With the Bethe-Salpeter equation (on r²SCAN's bands), we obtain for cesium cadmium sulfide (Cs4Cd6S9) in P1 an energy offset ΔE of the lowest optically bright exciton from the lowest singlet state of 372 meV, an E(first non-dark singlet) − E(S1) of 0.000 meV and a singlet–triplet energy gap ΔEST of 691.6 meV.